Calculated properties

We ran r2SCAN+U+rVV10 on InV(BF4)F2 (P1) and found that its ratio of bulk modulus to shear modulus is 1.88, its longitudinal wave velocity is 2.54 km s⁻¹, its transverse elastic wave velocity v_t is 1.42 km s⁻¹, its Debye-averaged speed of sound is 1.58 km s⁻¹, its Debye temperature is 188 K and its minimum lattice thermal conductivity is 0.48 W/(m·K).
We ran r2SCAN on tetragonal YNi₂IrB (#123) (remark: metallic, and in good metals electrons carry most of the heat) and found that its ratio of bulk modulus to shear modulus is 3.14, its longitudinal wave velocity is 5.03 km s⁻¹, its transverse elastic wave velocity v_t is 2.38 km s⁻¹, its Debye-averaged speed of sound is 2.67 km s⁻¹, its Debye temperature is 334 K and its minimum lattice thermal conductivity is 0.96 W/(m·K).
When monoclinic Sc₃InSe (#11) is calculated with r2SCAN (remark: metallic, and in good metals electrons carry most of the heat), the ratio of bulk modulus to shear modulus is 2.03, the longitudinal wave velocity is 4.95 km s⁻¹, the transverse elastic wave velocity v_t is 2.70 km s⁻¹, the Debye-averaged speed of sound is 3.01 km s⁻¹, the Debye temperature is 319 K and the minimum lattice thermal conductivity is 0.73 W/(m·K).
We ran r2SCAN on tetragonal NbV₅Rh₂ (#115) (remark: metallic, and in good metals electrons carry most of the heat) and found that its ratio of bulk modulus to shear modulus is 2.11, its longitudinal wave velocity is 6.73 km s⁻¹, its transverse elastic wave velocity v_t is 3.63 km s⁻¹, its Debye-averaged speed of sound is 4.05 km s⁻¹, its Debye temperature is 500 K and its minimum lattice thermal conductivity is 1.3 W/(m·K).
When Tm3Cu4Ge4 (Immm) is calculated with r2SCAN (remark: metallic, and in good metals electrons carry most of the heat), the ratio of bulk modulus to shear modulus is 1.46, the longitudinal wave velocity is 4.78 km s⁻¹, the transverse elastic wave velocity v_t is 2.86 km s⁻¹, the Debye-averaged speed of sound is 3.16 km s⁻¹, the Debye temperature is 367 K and the minimum lattice thermal conductivity is 0.89 W/(m·K).
We ran r2SCAN on monoclinic Fe₃Ir₂ (#12) (remark: metallic, and in good metals electrons carry most of the heat) and found that its ratio of bulk modulus to shear modulus is 2.11, its longitudinal wave velocity is 5.08 km s⁻¹, its transverse elastic wave velocity v_t is 2.74 km s⁻¹, its Debye-averaged speed of sound is 3.06 km s⁻¹, its Debye temperature is 387 K and its minimum lattice thermal conductivity is 1.1 W/(m·K).
When tetragonal BaNbRuAs₂ (#119) is calculated with r2SCAN (remark: metallic, and in good metals electrons carry most of the heat), the ratio of bulk modulus to shear modulus is 3.34, the longitudinal wave velocity is 4.06 km s⁻¹, the transverse elastic wave velocity v_t is 1.88 km s⁻¹, the Debye-averaged speed of sound is 2.12 km s⁻¹, the Debye temperature is 223 K and the minimum lattice thermal conductivity is 0.55 W/(m·K).
We ran r2SCAN on rhombohedral Fe₂Co₃ (#166) (remark: metallic, and in good metals electrons carry most of the heat) and found that its ratio of bulk modulus to shear modulus is 1.70, its longitudinal wave velocity is 6.48 km s⁻¹, its transverse elastic wave velocity v_t is 3.72 km s⁻¹, its Debye-averaged speed of sound is 4.13 km s⁻¹, its Debye temperature is 548 K and its minimum lattice thermal conductivity is 1.5 W/(m·K).